DFT results

* Ti2Al5 (I4/mmm), neutral Al-on-Ti antisite, 35-atom cell: OFR2 mean density of states in a window of roughly ±0.4 eV centred on E_F 0.645 states/eV per atom
* monoclinic Ta₃SBr₇ (Cm, No. 8), 300 K: r2SCAN+rVV10 median mean free path of heat carriers 56 nm, median phonon group velocity (heat-carrying modes) 2.1 km/s, τ_median of heat-conducting phonons 25 ps